First-principles data

1. BaCaPt (P4/nmm): r²SCAN+rVV10 volume of the conventional unit cell (Z = 2) 183.8 Å³, volume per atom 30.64 Å³
2. trigonal SrCaNi$_{3}$ intermetallic (P-3m1, trigonal): r²SCAN+rVV10 volume of the conventional unit cell 232.5 Å³, number of formula units Z 2, volume per atom 23.25 Å³
3. rhombohedral CsBa$_{2}$O$_{6}$I (R3, rhombohedral): SevenNet-0 (machine-learned potential) volume of the conventional unit cell (hexagonal axes, Z = 3) 636.4 Å³
4. Hg2SSe (P-4m2): PBEsol volume of the conventional unit cell (4 atoms) 108.6 Å³
5. orthorhombic tantalum hafnium molybdenum phosphide TaHfMo$_{2}$P$_{4}$ (Amm2, orthorhombic): r²SCAN+SOC volume of the conventional unit cell (Z = 2) 249.2 Å³, volume per atom 15.58 Å³
6. CdHgSSe (Pmm2): PET-OMat-S (machine-learned potential) volume of the conventional unit cell 113.7 Å³, number of formula units Z 1
7. trigonal rubidium zirconium vanadium oxide Rb$_{2}$ZrV$_{2}$O$_{8}$ (P-3, trigonal): r2SCAN volume of the conventional unit cell 248.3 Å³, number of atoms in the cell 13
8. Mg2TiMnO6 (P4/mmm): PBE (remark: not the ground state) volume of the conventional unit cell (10 atoms) 107.6 Å³
9. monoclinic lithium triniobate (P2$_{1}$/c, monoclinic): BLYP volume of the conventional unit cell 590.9 Å³, number of atoms in the cell 48, volume per atom 12.31 Å³
10. tetragonal BaSrHfSnO$_{6}$ (P4$_{2}$/mmc, tetragonal): PBEsol volume of the conventional unit cell 277.8 Å³, number of atoms in the cell 20
11. rhombohedral Rb$_{2}$PbSeSO$_{6}$ (R-3m, rhombohedral): PBEsol volume of the conventional unit cell (hexagonal axes) 1201 Å³, number of atoms in the cell 66, volume per atom 18.19 Å³
12. MoMgZn2 (P4/mmm): mBEEF volume of the conventional unit cell (4 atoms) 62.07 Å³, volume per atom 15.52 Å³
13. orthorhombic titanium tungsten hafnium silicide TiW$_{2}$HfSi$_{4}$ (Pmm2, orthorhombic): LDA volume of the conventional unit cell 119.7 Å³, number of atoms in the cell 8, volume per atom 14.96 Å³
14. copper(I) iodide-IV: r²SCAN+D4 volume of the conventional unit cell (hexagonal axes, 12 atoms) 318.1 Å³
15. wurtzite zinc selenide (P6$_{3}$mc, hexagonal): LDA volume of the conventional unit cell 86.69 Å³, number of atoms in the cell 4, volume per atom 21.67 Å³
16. triclinic magnesium indium selenide (P-1, triclinic): r2SCAN volume of the conventional unit cell 785.7 Å³, number of formula units Z 4